Calculated properties

- NiCuGa2 (No. 119): DFT (LDA) cell volume V 96.58 Å³, number of atoms in the cell 8
- Pd6GeSi5 (P4mm): SevenNet-l3i5 (machine-learned potential) cell volume (Z = 1) 179.8 Å³
- LaCu2O4 (No. 88): DFT (r2SCAN) unit-cell volume 336.6 Å³, number of formula units Z 4, volume per atom 12.02 Å³
- Sc4RuAu2Ga (R-3m): MACE-MPA-0 (machine-learned potential) unit-cell volume (hexagonal axes, 24 atoms) 449.6 Å³
- epsilon-iron monosilicide: DFT (PBE) volume of the conventional unit cell 88.88 Å³, number of atoms in the cell 8
- Sb4S3 (Pnma): HSE06+D3 volume of the conventional unit cell (28 atoms) 770.0 Å³
- PbB2S4 (No. 97): WC unit-cell volume (14 atoms) 261.1 Å³, volume per atom 18.65 Å³
- Pd2B (No. 140): mBEEF unit cell volume 138.4 Å³, number of atoms in the cell 12
- Rh3Ga (No. 139): DFT (r2SCAN) unit cell volume 109.9 Å³, number of atoms in the cell 8
- Ca2In8Ga (P4/mmm): DFT (r2SCAN) unit cell volume 284.1 Å³, number of formula units Z 1
- VZn2CdGa3 (No. 12): DFT (LDA) unit cell volume 222.1 Å³, number of formula units Z 2, volume per atom 15.86 Å³
- PtSb2S4 (No. 108): r2SCAN+rVV10 unit-cell volume (Z = 4) 685.2 Å³
- AuSn (No. 123): DFT (r2SCAN) volume of the unit cell (Z = 1) 43.69 Å³, volume per atom 21.84 Å³
- NbPdSi (No. 11): DFT (r2SCAN) volume of the unit cell (Z = 6) 272.2 Å³, volume per atom 15.12 Å³
- SrSe·2H2O (No. 99): r2SCAN+rVV10 cell volume V (8 atoms) 96.56 Å³, volume per atom 12.07 Å³
- NbZrC (No. 156): DFT (LDA) volume of the unit cell 44.30 Å³, number of atoms in the cell 3